crystal  symmetry  case  functional  remark  result
anatase (titanium(IV) oxide)  -  N-F pair (N$_{O}$–F$_{O}$)  HSE06  F_O–N_O(+6) has rearranged away from the named sites; F_O–N_O(+6) may not be converged  metastable transition level (+7/+6) above E$_{v}$ 0.36 eV; metastable transition level (+7/+6) below E$_{c}$ 3.29 eV; metastable transition level (+6/+5) above E$_{v}$ 2.21 eV; metastable transition level (+6/+5) below E$_{c}$ 1.44 eV
HfTe5  Cm  -  r2SCAN+rVV10  -  average partial charge on hafnium by Bader partitioning 1.74 e; average partial charge on tellurium by Bader partitioning -0.35 e
FrAuBr2Cl  I4/mmm  -  r2SCAN+rVV10  -  E$_{f}$ -1.11 eV per atom
Ge6Si6PS26  P1  -  r2SCANh  -  E$_{f}$ -0.53 eV per atom
Y3Cd4Al2  C2/m  -  r2SCAN+SOC  -  DOS near E$_{F}$ (about ±0.2 eV) 0.616 states/eV per atom
Ti$_{26.8}$Nb$_{4}$Pb$_{2.7}$O$_{66.4}$ glass  -  -  r2SCAN+rVV10  a learned potential made the glass  high-frequency dielectric constant 5.45; total static dielectric constant 32.1
Sr$_{2}$Au$_{2}$GeSi  P4mm, #99  -  PET-OMat-S (machine-learned potential)  -  single-crystal elastic constant C44 24.44 GPa; polycrystalline Poisson's ratio ν (Hill average) 0.289; isotropic aggregate V$_{P}$ 3.102 km/s; polycrystalline transverse sound velocity 1.690 km/s; Θ$_{D}$ (elastic) 191.7 K
C12H16Cu3N16O2  C2/m  -  r2SCAN+rVV10  -  single-crystal elastic constant C44 28.6 GPa; single-crystal elastic constant C55 12.2 GPa; single-crystal elastic constant C66 13.0 GPa; single-crystal elastic constant C15 7.8 GPa; single-crystal elastic constant C25 7.0 GPa; single-crystal elastic constant C35 3.3 GPa